Simulation summary

Task: estimate the r²SCAN result for orthorhombic CoZnSn (Cmcm).
Answer: elastic stiffness C11 195 GPa, elastic stiffness C12 64.1 GPa, elastic stiffness C13 93.9 GPa, elastic stiffness C22 200 GPa, elastic stiffness C23 67.3 GPa and elastic stiffness C33 155 GPa